Simulation summary

| Formula | System | Method | Pair binding energy for (Hf$_\text{Al}$–Si$_\text{Al}$)$^{+2}$ from Hf$_\text{Al}^{+1}$ + Si$_\text{Al}^{+1}$ (positive if bound) [eV] | Pair binding energy for (Hf$_\text{Al}$–Si$_\text{Al}$)$^{+1}$ from Hf$_\text{Al}^{0}$ + Si$_\text{Al}^{+1}$ (positive if bound) [eV] | Pair binding energy for (Hf$_\text{Al}$–Si$_\text{Al}$)$^{0}$ from Hf$_\text{Al}^{-1}$ + Si$_\text{Al}^{+1}$ (positive if bound) [eV] |
|---|---|---|---|---|---|
| wurtzite aluminum nitride | silicon–hafnium complex (Si$_\text{Al}$–Hf$_\text{Al}$) | DFT-r2SCAN | -0.49 | 0.09 | 0.87 |